DFT results

We ran r2SCANh on Bi2Ge3O9 (P63/m) and found that its isotropic shear modulus is 35.7 GPa, its isotropic Young's modulus is 86.4 GPa, its isotropic Poisson's ratio is 0.209, its elastic constant C11 is 111 GPa, its elastic constant C12 is 14.7 GPa and its elastic constant C13 is 29.7 GPa. When ZnCo2Cl6 (C2/c) is calculated with r2SCAN+U+rVV10, the electron effective mass is 43.00 m_e.